* orthorhombic Sc₃FeC₃ (space group Cmcm, no. 63): r²SCAN V/N 13.1 Å³/atom
* Pd4S (space group P-421c): r²SCAN V/N 14.9 Å³/atom
* hexagonal TaInS₂ (space group P6̄m2, no. 187), +1.2% uniaxial strain parallel to [0001]: r²SCAN V/N 21.2 Å³/atom
* monoclinic YbIr₄Ge₂P₁₀ (space group C2/m, no. 12): r²SCAN V/N 16.0 Å³/atom
* orthorhombic Y₆SnS₄ (space group Cmcm, no. 63): r²SCAN V/N 23.5 Å³/atom
* orthorhombic Ca₆In₅Ga (space group Cmmm, no. 65): r²SCAN V/N 27.6 Å³/atom
* rhombohedral ZrTi₃S₈ (space group R3̄m, no. 166), pressurized to 6 GPa: GFN1-xTB (tight binding) V/N 17.0 Å³/atom
* AgInSn (space group Ima2): GGA-PBEsol V/N 22.3 Å³/atom